DFT results

RPBE gives DyFeO3 in Pnma (remark: of the electrons alone, at long wavelengths) an optical index n of 3.15 and an optical birefringence of 0.158. In experiments on it, the size of the birefringence is 0.034 (orthorhombic perovskite, at 633 nm).
revPBE gives sodium hexafluoroaluminate (Na₃AlF₆) in P2₁/c (remark: of the electrons alone, at long wavelengths) an optical index n of 1.36 and an optical birefringence of 0.00161. Experimentally, Na3AlF6 (P21/c) has a refractive index of 1.35 (at 5000 nm) and a size of the birefringence of 0.001 (cryolite, monoclinic, at 589 nm, maximum birefringence).